First-principles data

formula; symmetry; system; experiment; functional; result
Ni2CaSi2N; I4/mmm; -; -; MACE-MPA-0 (machine-learned potential); minimum optical phonon frequency ω_min at the Γ point (imaginary modes negative) 110.1 1/cm
strontium molybdate(VI) (SrMoO4); R-3m; -; SrMoO4 (scheelite, I41/a): refractive index 1.94 (single crystal); N12; "minimum optical phonon frequency ω_min at the Γ point (imaginary modes negative) -288.7 1/cm; mean electronic dielectric constant ε∞ 10.31; polarization-averaged long-wavelength refractive index 3.210"
tungsten hemicarbide (W2C); R-3m; -; -; HSE06; minimum optical phonon frequency ω_min at the Γ point (imaginary modes negative) 119.7 1/cm
Co2LuB2; Fddd; -; -; SevenNet-l3i5 (machine-learned potential); minimum optical phonon frequency ω_min at the Γ point (imaginary modes negative) 81.70 1/cm
montroydite (mercury monoxide); Pnma; sheared by +2.25% between the [100] and [001] axes; -; r2SCAN+D3(BJ); minimum optical phonon frequency ω_min at the Γ point (imaginary modes negative) 36.26 1/cm
AlGa5InAs7; R3m; -; -; PET-OMat-S (machine-learned potential); "minimum optical phonon frequency ω_min at the Γ point (imaginary modes negative) 30.90 1/cm; κl,avg (300 K) 15.65 W/(m K); κ_lat ⊥ c at 300 K 17.98 W/(m K); c-axis component of the lattice thermal conductivity tensor at 300 K 10.99 W/(m K); directionally averaged lattice thermal conductivity at 300 K without isotope scattering 15.82 W/(m K)"
GaBi2O4F; C2/m; -; -; r2SCAN+D3(BJ); "minimum optical phonon frequency ω_min at the Γ point (imaginary modes negative) 43.71 1/cm; mean electronic dielectric constant ε∞ 5.476; polarization-averaged long-wavelength refractive index 2.340"
La4O4TeS; Cmmm; (100)-plane biaxial strain: +1.6%; -; r2SCAN+D4; "minimum optical phonon frequency ω_min at the Γ point (imaginary modes negative) 47.74 1/cm; mean electronic dielectric constant ε∞ 5.628; polarization-averaged long-wavelength refractive index 2.372"
Ga4MgAs4Se; R3m; -; -; PET-OMAD-S+D3(BJ) (machine-learned potential); minimum optical phonon frequency ω_min at the Γ point (imaginary modes negative) 30.82 1/cm
Pt2GeSi; Cm; -; -; PBEsol; "minimum optical phonon frequency ω_min at the Γ point (imaginary modes negative) 88.77 1/cm; dimensionless electron–phonon coupling λel-ph 0.464; electron mean free path at 300 K 11.91 nm"
Mo2TaTi; F-43m; -; -; EAM (force field); minimum optical phonon frequency ω_min at the Γ point (imaginary modes negative) 172.6 1/cm
ZnAgNi2; Fm-3m; P = 16 GPa; -; r2SCAN; minimum optical phonon frequency ω_min at the Γ point (imaginary modes negative) 204.0 1/cm
cesium hexafluoroaurate(V) (CsAuF6); R-3m; (0001)-plane biaxial strain: -1%; -; PBEsol; minimum optical phonon frequency ω_min at the Γ point (imaginary modes negative) -32.99 1/cm
CaLaRu2Sn2; P4mm; +4.5% biaxial strain in the (001) plane; -; HSE12s; minimum optical phonon frequency ω_min at the Γ point (imaginary modes negative) 75.16 1/cm
Li3RuLa2; R-3m; -; -; PBEsol; minimum optical phonon frequency ω_min at the Γ point (imaginary modes negative) 58.35 1/cm
alpha-tungsten(VI) chloride; -; -; -; rVV10; minimum optical phonon frequency ω_min at the Γ point (imaginary modes negative) 74.47 1/cm
Hg4CdSe3Te2; Imm2; (001)-plane biaxial strain: +0.8%; -; r2SCAN; minimum optical phonon frequency ω_min at the Γ point (imaginary modes negative) 14.16 1/cm
KHCl2; R-3m; -; -; HSE06; minimum optical phonon frequency ω_min at the Γ point (imaginary modes negative) 27.64 1/cm
BiSnInAu3; R3; -; -; r2SCAN; minimum optical phonon frequency ω_min at the Γ point (imaginary modes negative) 35.31 1/cm
Ni4N; Pm-3m; -2.4% biaxial strain in the (001) plane; -; PET-OMat-S (machine-learned potential); minimum optical phonon frequency ω_min at the Γ point (imaginary modes negative) 47.98 1/cm
InBr2I; P-1; P = 2 GPa; -; LDA; minimum optical phonon frequency ω_min at the Γ point (imaginary modes negative) 43.00 1/cm
Ag5Ti2; I4/mmm; -; -; PBEsol; minimum optical phonon frequency ω_min at the Γ point (imaginary modes negative) 56.50 1/cm
SnIn2S5; P1; in the In2SnSe5 lattice; -; PBEsol; minimum optical phonon frequency ω_min at the Γ point (imaginary modes negative) 40.40 1/cm
MgCa2S3; Immm; -; -; MACE-MPA-0 (machine-learned potential); minimum optical phonon frequency ω_min at the Γ point (imaginary modes negative) 17.93 1/cm